DFT results

Compound	Space group	Functional	Result
trigonal Bi4SnCr2	P3m1, no. 156	r2SCAN+rVV10	conventional cell volume 192.2 Å³; number of formula units Z 1
tetragonal Hg4S3Se	I4/mmm, no. 139	HSE06 hybrid DFT	conventional cell volume 345.1 Å³; number of formula units Z 2; volume per atom 21.57 Å³
WMo3Te8	Imm2	DFT-LDA	conventional cell volume 587.0 Å³; number of formula units Z 2
tetragonal Ni2USi2	I4/mmm, no. 139	r2SCAN meta-GGA	conventional cell volume (10 atoms) 149.4 Å³
tetragonal ZnCu2Cl4	I-42m, no. 121	r2SCAN+rVV10	conventional cell volume (14 atoms) 292.0 Å³
cubic SnPb7Se8	Fm-3m, no. 225	MACE-MPA-0 (machine-learned potential)	conventional cell volume 1914 Å³; number of formula units Z 4
Pt2Ga3	P-3m1	DFT (PBEsol)	conventional cell volume 81.36 Å³; number of atoms in the cell 5
orthorhombic MoZr3	Immm, no. 71	rMS-RPBEl	conventional cell volume (Z = 2) 168.0 Å³; volume per atom 21.01 Å³